Within r²SCAN, Sr₅TeS₄ (I4/mmm, No. 139) is found to have a unit cell volume of 595.0 Å³, a number of formula units Z of 2 and a volume per atom of 29.75 Å³.